Simulation summary

Q: What does r2SCAN give for trigonal CsNaSeF6 in P312?
A: The average electron effective mass is 2.10 m₀.

Task: estimate the r2SCAN result for CdZr6N4 in Cmcm.
Answer: volume per atom 14.8 Å^3/atom

Q: What does r2SCAN+rVV10 give for monoclinic CaGa2Cl8 in C2/m?
A: The magnitude of the Ga quadrupole coupling constant is 20.2 MHz and the Ga NQR frequency ν_NQR (highest line) is 10.1 MHz.

Task: estimate the r2SCAN+U result for orthorhombic CrVO4 in Imma.
Answer: electric field gradient V_zz at Cr 2.91 ×10²¹ V/m², chromium electric field gradient (EFG) asymmetry parameter 0.54, magnitude of the Cr quadrupole coupling constant 10.5 MHz, Cr NQR frequency ν_NQR (highest line) 5.52 MHz, electric field gradient V_zz at V -8.88 ×10²¹ V/m² and vanadium electric field gradient (EFG) asymmetry parameter 0.32